{"compound": "Aurivillius-phase SrBi2Ta2O9", "space_group": "Cmc21", "method": "DFT (r2SCAN)", "mean LO phonon frequency ω_LO [meV]": 64}